DFT results

rhombohedral LaOF [R-3m]; r2SCAN, quasi-harmonic to first order, at constant pressure, with the electrons' part, if any; heat capacity at constant pressure at room temperature (r2SCAN): 66.6 J/(mol K)
AlB2-type YB₂; r2SCAN, quasi-harmonic to first order, at constant pressure, with the electrons' part, if any; heat capacity at constant pressure at room temperature (r2SCAN): 55.5 J/(mol K)